Computed values

compound	symmetry	theory	formation energy [eV/atom]
La2TiVO6	R-3	r2SCAN+U	-3.4
Ti3Co2Ni4Sn3	P-3m1	r2SCAN meta-GGA	-0.4